YTlGeI6 [P312] / SOGGA11-X / cell volume V (Z = 1) 405.1 Å³
Ca4Pt3 [R-3m, #166] / PBEsol / volume of the conventional unit cell (hexagonal axes, Z = 3) 484.7 Å³ / volume per atom 23.08 Å³
In2Ga2PSb3 [Cm, #8] / r2SCAN+D3(BJ) / unit cell volume 464.4 Å³ / number of formula units Z 2
CdHg2ZnTe4 [Pmm2, #25] / SevenNet-0 (machine-learned potential) / volume of the conventional unit cell 278.3 Å³ / number of formula units Z 1
Ta2VN3 [P-6, #174] / rVV10 / conventional cell volume (6 atoms) 66.27 Å³ / volume per atom 11.05 Å³
AcAl2 [Imma] / r2SCAN / unit cell volume 314.9 Å³ / number of atoms in the cell 12
PdRh2Pt [I-4m2] / r2SCAN+SOC / volume of the unit cell (8 atoms) 115.1 Å³
Ce3NiS6 [Cmc2_1, #36] / r2SCAN / cell volume V (40 atoms) 966.0 Å³ / volume per atom 24.15 Å³
Ag3WAsSe3 [R3m] / r2SCAN+rVV10 / cell volume V (hexagonal axes, Z = 3) 668.6 Å³
PdCu5 [P-62m, #189] / r2SCAN+D3(BJ)-ATM / unit cell volume (6 atoms) 71.97 Å³
Zn5S2SeTe2 [Cm] / HSE06 / volume of the unit cell 478.9 Å³ / number of formula units Z 2
ordered GaHf0.5Zr0.5P2F [Imm2, #44] / PET-MAD-S 1.6+D3(BJ) (machine-learned potential) / conventional cell volume (20 atoms) 373.6 Å³
Cs2CaMn2Te4 [C2/m] / r2SCAN / unit cell volume 671.9 Å³ / number of formula units Z 2
MgY2Se4 [I-4, #82] / PBEsol0 / unit-cell volume 450.2 Å³ / number of atoms in the cell 14
Sc2Se2Te [R-3m, #166] / r2SCAN+rVV10 / unit-cell volume (hexagonal axes, Z = 3) 395.3 Å³
Ba3SnMo4O16 [C2, #5] / r2SCAN / cell volume 794.4 Å³ / number of formula units Z 2